Calculated properties

compound & symmetry & theory & theoretical band gap [eV] \\
\hline
Mo$_2$Ru$_3$Ag$_3$ & Amm2, No. 38 & HSE06 & 0.0 \\